{"compound": "Si0.5Ge0.5/Si0.9375Sn0.0625 heterojunction (substrate: Si0.5Ge0.5(001))", "method": "HSE06 + spin-orbit coupling", "electron barrier from the first layer into the second [eV]": -0.302, "hole barrier from the first layer into the second [eV]": 0.193, "calculated first layer's gap [eV]": 0.968, "calculated second layer's gap [eV]": 0.859}
{"compound": "cubic LaOF", "space_group": "F-43m", "method": "PET-OMat-S (machine-learned potential)", "lowest optical phonon at the zone centre (negative if imaginary) [cm⁻¹]": 219.6, "mean lattice thermal conductivity at 300 K [W/(m K)]": 6.497, "mean lattice thermal conductivity at 300 K with a single isotope of each element [W/(m K)]": 6.498}
{"compound": "C2H10Ga2Ge4N2O12", "space_group": "P-1", "method": "r²SCAN", "r2SCAN gap without the coupling [eV]": 4.45}
{"compound": "RhSbAs", "space_group": "P21/c", "method": "HSE06 + spin-orbit coupling", "undoped conductivity over relaxation time (best conducting, 300 K) [×10¹⁸ per Ω m s]": 6e-05, "undoped conductivity over relaxation time (best conducting, 600 K) [×10¹⁸ per Ω m s]": 0.061, "undoped conductivity over relaxation time (best conducting, 900 K) [×10¹⁸ per Ω m s]": 0.79, "undoped conductivity over relaxation time (second, 300 K) [×10¹⁸ per Ω m s]": 3e-05, "undoped conductivity over relaxation time (second, 600 K) [×10¹⁸ per Ω m s]": 0.034, "undoped conductivity over relaxation time (second, 900 K) [×10¹⁸ per Ω m s]": 0.48}
{"compound": "Rh3Sn4Sb3O20", "space_group": "Cmm2", "system": "elements: metals", "method": "LDA", "energy of the cheapest swap of two unlike atoms [eV]": -0.39}
{"compound": "SrLaGa3", "space_group": "Cmcm", "method": "r²SCAN", "mean Bader basin volume (Sr) [Å³]": 22.9, "mean Bader basin volume (La) [Å³]": 24.7, "mean Bader basin volume (Ga) [Å³]": 28.6}
{"compound": "GaCrSbO6", "space_group": "P42nm", "system": "at 300 K", "method": "r2SCAN+U", "cubic forces at classical thermal displacements percent of harmonic": 13, "four phonon percent of heat carrying phonons scattering": 3, "tunnelling percent of conductivity": 3}
{"compound": "La2PtAs2", "space_group": "P63/mmc", "system": "+3% biaxial strain in the (0001) plane", "method": "PET-OMAD-S (machine-learned potential)", "volume [Å³ per atom]": 25.0}
{"compound": "AgLiZnGeTe4", "space_group": "I-4", "method": "BEEF-vdW", "remark": "doubtful: it includes the strain energy of another functional's geometry", "formation energy [eV per atom]": -0.33}
{"compound": "Sr5Mg3", "space_group": "P4/mmm", "method": "r²SCAN", "permittivity at 633 nm (ε1)": -6.0, "permittivity at 633 nm (ε2)": 4.5}
{"compound": "C30H20Co2N6O8", "space_group": "P-1", "method": "r2SCAN+rVV10", "net magnetic moment [μB per atom]": 0.00}
{"compound": "Hf2PtCu", "space_group": "P21/m", "method": "r²SCAN", "interband ε2 (0.5 eV)": 57, "interband ε2 (0.75 eV)": 43, "interband ε2 (1 eV)": 39, "interband ε2 (1.25 eV)": 30, "interband ε2 (1.5 eV)": 26, "interband ε2 (2 eV)": 19}
{"compound": "V4CoIr4", "space_group": "I4/mmm", "method": "r²SCAN", "nearest neighbours (V–Co) [Å]": 2.59, "nearest neighbours (V–Ir) [Å]": 2.59}
{"compound": "HfNbMoN3", "space_group": "P312", "method": "optB86b-vdW", "volume [Å³ per atom]": 10.9}
{"compound": "Sc2Te", "space_group": "Pnma", "method": "r²SCAN", "electrons per atom (filled shells, Sc 3d)": 2.0, "band centre from the Fermi level (filled shells, Sc 3d) [eV]": -1.49, "electrons per atom (filled shells, Te 5s)": 1.7, "band centre from the Fermi level (filled shells, Te 5s) [eV]": -12.79, "electrons per atom (filled shells, Te 5p)": 4.6, "band centre from the Fermi level (filled shells, Te 5p) [eV]": -4.56}
{"compound": "Cu3PS4", "space_group": "P-43m", "method": "r²SCAN", "interband ε2 (0.5 eV)": 0.01, "interband ε2 (0.75 eV)": 0.14, "interband ε2 (1 eV)": 0.45, "interband ε2 (1.25 eV)": 1.6, "interband ε2 (1.5 eV)": 6.9, "interband ε2 (2 eV)": 2.4}
{"compound": "BaMnPuO6", "space_group": "P-31c", "method": "r2SCAN+U", "net magnetic moment [μB per atom]": 0.56}
{"compound": "Ca5Al4Sn", "space_group": "P4/mmm", "method": "r2SCAN-L", "density of states within about 0.2 eV of the Fermi level [states/eV per atom]": 0.436}
{"compound": "ScTe", "space_group": "Fm-3m", "method": "G0W0 from r2SCAN", "inelastic mean free path of electrons at 5 eV by G0W0 [nm]": 0.7}
{"compound": "Rh7In3Sn6", "space_group": "P-31m", "method": "r²SCAN", "volume [Å³ per atom]": 18.4}
{"compound": "Y3Ru4Ge13", "space_group": "Pm-3n", "method": "r²SCAN", "states at the Fermi level per eV per atom of its element (Y 4d)": 0.29, "states at the Fermi level per eV per atom of its element (Ru 4d)": 0.38, "states at the Fermi level per eV per atom of its element (Ge 4s)": 0.029, "states at the Fermi level per eV per atom of its element (Ge 4p)": 0.24}
{"compound": "PtAl7", "space_group": "P-1", "method": "PET-OMAD-S (machine-learned potential)", "volume [Å³ per atom]": 15.5}
{"compound": "Mg2HgNi3O6", "space_group": "R-3m", "method": "r2SCAN+U", "density [g/cm³]": 6.99, "energy above competing phases [meV/atom]": 27}
{"compound": "WBe12", "space_group": "I4/mmm", "system": "(110) face, top layer half a layer of Be, then 2 Be and 2 Be", "method": "r²SCAN", "tensile surface stress averaged over directions [N/m]": 2.3}